{"formula": "Zn2Cr3O8", "sg": "P63mc", "xc": "r2SCAN+U", "mean Bader charge on zinc atoms [e]": 1.40, "mean Bader charge on chromium atoms [e]": 2.05, "mean Bader charge on oxygen atoms [e]": -1.12}
{"formula": "Cu3CdTi4O12", "sg": "Im-3", "xc": "r2SCAN+U", "convex hull distance ΔE_hull [meV/atom]": 25, "volumetric mass density [g/cm³]": 5.63}
{"formula": "Cs2IrOCl5", "sg": "Cmcm", "case": "(110)-oriented surface", "xc": "r²SCAN", "surface formation energy [J m-2]": 0.15}
{"formula": "C3IN", "sg": "P2_1/m", "case": "P = 3 GPa", "xc": "r2SCAN+D3(BJ)", "min. optical phonon freq. at Γ (imag. as negative) [cm^-1]": 53.24}
{"formula": "Zn2TeSe", "sg": "P-4m2", "case": "(112)-oriented surface, Zn2TeSe-terminated, with Zn2TeSe beneath, from the bulk band edges", "xc": "HSE06", "E_vac − E_CBM [eV]": 3.82}
{"formula": "Er2SiO4S", "sg": "Cmce", "lab value": "Er2SiO4S (orthorhombic): density 6.742 g/cm³ (single crystal, from X-ray lattice parameters)", "xc": "r²SCAN", "remark": "4f levels left out", "convex hull distance ΔE_hull [meV/atom]": 3, "volumetric mass density [g/cm³]": 6.87}
{"formula": "CaNi3PtB", "sg": "P6/mmm", "xc": "r²SCAN", "DOS(EF) (with SOC) [per eV per atom]": 0.38, "cohesive energy including spin-orbit coupling [eV/atom]": 4.97}
{"formula": "BaSrPd4Si2", "sg": "P-6m2", "xc": "r²SCAN", "CIE 1976 lightness": 76, "colour parameter a*": 10, "CIELAB yellow-blue coordinate b*": 8, "CIE 1976 a,b chroma": 13}